Ta5Ni4P4 (I4/m)
functional: r2SCAN
rms displacement at 298 K (Ta, c): 0.057 Å
rms displacement at 298 K (Ta, perpendicular to c): 0.052 Å
rms displacement at 298 K (Ni, c): 0.062 Å
rms displacement at 298 K (Ni, perpendicular to c): 0.068 Å
rms displacement at 298 K (P, c): 0.055 Å
rms displacement at 298 K (P, perpendicular to c): 0.060 Å

monolayer PtO₂ stacked on monolayer WSeTe
functional: r2SCAN+rVV10
remark: unreliable, as it has next to no gap
binding energy: 18.2 meV/Å²
spacing: 3.17 Å

La₂CuGe₂ (C2/m, #12)
functional: r2SCAN
bulk modulus: 71 GPa

Ti₂MnIr₂AuAl₂ (P4̄m2, #115)
functional: r2SCAN
states at Fermi level with spin-orbit coupling: 0.30 per eV per atom

Ba₂HgB₂S₆ (C2/m, #12)
functional: r2SCAN
electron mass (along b): 0.23 m_e
electron mass (at 2° from a): 1.3 m_e
electron mass (at 2° from the normal to the ab plane): 2.9 m_e

BaSrCa₂S₄ (Cmmm, #65)
functional: r2SCAN
formation energy: -2.4 eV/atom

Mg₃Ru₂In₂ (R3̄m, #166)
functional: PBEsol
bulk modulus: 90 GPa

K₂CuAs (Cmcm, #63)
functional: r2SCAN+rVV10
gap slope with pressure: -11.6 meV/GPa
calculated gap slope with log volume: 0.29 eV
calculated least direct gap slope with log volume: 0.74 eV
hydrostatic bulk modulus: 25.0 GPa

Cs₂KAu₃As₂ (R3̄m, #166)
functional: r2SCAN with spin–orbit coupling
valence spin splitting: 0.00 meV
valence spin splitting coefficient α: 0.00 eV Å
conduction spin splitting: 0.00 meV
conduction spin splitting coefficient α: 0.00 eV Å

Sr2YPt4Ge3 (P-4m2)
functional: r2SCAN
field gradient Vzz (Sr): 3.18 ×10²¹ V/m²
field gradient's asymmetry (Sr): 0.04
quadrupole coupling size (Sr): 23.4 MHz
highest NQR line (Sr): 3.91 MHz
field gradient Vzz (Y): 6.34 ×10²¹ V/m²
field gradient's asymmetry (Y): 0.00

Ba2AlGe2 (Ibam), (010) surface
functional: r2SCAN
work function: 2.5 eV

Y₂HfIr₄Ga₃ (P4̄m2, #115)
functional: r2SCAN
formation energy: -0.9 eV/atom